Calculated properties

Q: What does r2SCAN+rVV10 with HSE06 band edges give for Ni on Al's site in AgHg2AlTe4 (I-42m) (in the growth that favours it most)?
A: The formation energy E_f of the defect with charge +3 for a Fermi level at the top of the valence band is 1.39 eV, the formation energy E_f of the defect with charge +2 for a Fermi level at the top of the valence band is 1.16 eV, the formation energy E_f of the defect with charge +1 for a Fermi level at the top of the valence band is 0.82 eV, the formation energy E_f of the defect with charge 0 for a Fermi level at the top of the valence band is 0.94 eV, the formation energy E_f of the defect with charge -1 for a Fermi level at the top of the valence band is 1.38 eV and the formation energy E_f of the defect with charge -2 for a Fermi level at the top of the valence band is 2.57 eV.